DFT results

Antisite tellurium on the sulfur sublattice (Te(S)) in ordered MgTe0.75S0.25 (Pmn21, orthorhombic) was studied in r²SCAN+rVV10 with HSE06 band edges, where its (0/+1) donor level above the valence band equals 0.14 eV and its (0/+1) donor level below the conduction band equals 3.20 eV.
Within DFT-HSE06, a hafnium-site vacancy (V(Hf)) in monoclinic HfO2 (remark: v_Hf(+1) can rearrange into a lower defect; the host may rearrange around v_Hf(+1); a lower state of v_Hf(+1) may be missing; the host may rearrange around v_Hf(0)) is found to have a (0/+1) donor level above the valence band of 0.75 eV and a (0/+1) donor level below the conduction band of 4.94 eV.